DFT results

PBEsol, with the gap widened to HSE06's run on TbHBr2 (space group P63/mmc, No. 194) (remark: 4f levels left out) finished: electronic part of the relative permittivity after widening the bandgap to that of HSE06 = 3.9, static dielectric constant with the band gap corrected to the HSE06 value = 6.5